First-principles data

With HSE06, we obtain for monoclinic LaY3S6 (P21/m) a volume of the conventional unit cell of 479.0 Å³ and a number of atoms in the cell of 20.
Calculations on tetragonal Ni6AlSb (P4/mmm) with r2SCAN yield a volume of the conventional unit cell of 93.92 Å³, a number of atoms in the cell of 8 and a volume per atom of 11.74 Å³.
With r2SCAN, we obtain for tetragonal Mg2Rh2Al (P4/mbm) a volume of the conventional unit cell of 163.6 Å³ and a number of formula units Z of 2.
With r2SCAN+D3(BJ), we obtain for monoclinic C4O6 (P21/c) a volume of the conventional unit cell of 221.8 Å³ and a number of atoms in the cell of 20.